Simulation summary

GaMn$_{4}$MgC$_{2}$ (P$\bar{6}$m2) | r2SCAN | mean Bader basin volume (Mg): 7.0 Å³ | mean Bader basin volume (Mn): 13.4 Å³ | mean Bader basin volume (Ga): 16.7 Å³ | mean Bader basin volume (C): 9.8 Å³